First-principles data

Q: What does r2SCAN give for Ag2Mg2SiO5 (Ibam)?
A: The formation energy per atom is -2.15 eV atom⁻¹.

Task: estimate the r2SCAN result for SnCuMn₂S₄ (I4̄2m) (remark: doubtful: it includes the strain energy of another functional's geometry).
Answer: formation energy per atom -0.68 eV atom⁻¹

Q: What does r²SCAN+rVV10 give for InCdAgSe₃ (Cm)?
A: The formation energy per atom is -0.56 eV atom⁻¹.

Task: estimate the TM result for HfPtCuIn (F-43m) (remark: doubtful: it includes the strain energy of another functional's geometry).
Answer: formation energy per atom -0.58 eV atom⁻¹

Task: estimate the LDA result for LaCaS₂ (P4/mmm).
Answer: formation energy per atom -2.31 eV atom⁻¹

Task: estimate the r2SCAN result for VNp₂Ba₃O₉ (P3̄m1).
Answer: formation energy per atom -3.23 eV atom⁻¹

Task: estimate the MACE-MPA-0 (machine-learned potential) result for Mg₂CaK₂Te₄ (C2/m).
Answer: formation energy per atom -1.17 eV atom⁻¹

Task: estimate the HSE06 result for 413 MAX phase Ti₄AlN₃.
Answer: formation energy per atom -1.57 eV atom⁻¹

Task: estimate the r²SCAN+rVV10 result for Ag₃Na₂KCl₆ (C2/m).
Answer: formation energy per atom -1.40 eV atom⁻¹

Q: What does LDA give for Ti₄Sm₂BaO₁₂ (Pm)?
A: The formation energy per atom is -3.59 eV atom⁻¹.

Task: estimate the r2SCAN result for Ga₄Pt₂ScSr (Amm2).
Answer: formation energy per atom -0.80 eV atom⁻¹

Task: estimate the r²SCAN+rVV10 result for In₃CuSc₅ (P6₃/mcm).
Answer: formation energy per atom -0.45 eV atom⁻¹

Q: What does r2SCAN give for CuV₂ (Immm)?
A: The formation energy per atom is 0.14 eV atom⁻¹.

Task: estimate the r2SCAN result for AgPdLa₃ (C2/m).
Answer: formation energy per atom -0.40 eV atom⁻¹

Q: What does r²SCAN-L give for AlGa₇N₄P₄ (P3m1)?
A: The formation energy per atom is -0.38 eV atom⁻¹.

Q: What does r²SCAN+U give for PbCu2F6 (C2/m)?
A: The formation energy per atom is -2.09 eV atom⁻¹.

Task: estimate the r2SCAN result for FeCuLuBaO₅ (P4mm).
Answer: formation energy per atom -2.41 eV atom⁻¹

Q: What does r²SCAN+rVV10 give for Hf2VB6 (P6/mmm)?
A: The formation energy per atom is -0.96 eV atom⁻¹.

Task: estimate the HSE06 result for Pt₆TiGe₆ (P6/mmm) (remark: doubtful: it includes the strain energy of another functional's geometry).
Answer: formation energy per atom -0.32 eV atom⁻¹

Q: What does MS1 give for CuKCl₂ (I4̄2d)?
A: The formation energy per atom is -1.18 eV atom⁻¹.

Task: estimate the r2SCAN result for Ru₄TiBa₁₀O₂₀ (Fmm2).
Answer: formation energy per atom -2.49 eV atom⁻¹

Q: What does r²SCAN+U give for Cs₃V₄O₁₄Te₂Cl (Pnnm)?
A: The formation energy per atom is -2.13 eV atom⁻¹.

Q: What does r2SCAN give for HfPt₂O₆ (Pmn2₁)?
A: The formation energy per atom is -1.66 eV atom⁻¹.

Q: What does r2SCAN give for Al₂Zn₁₅Sr₂ (R3̄m)?
A: The formation energy per atom is -0.20 eV atom⁻¹.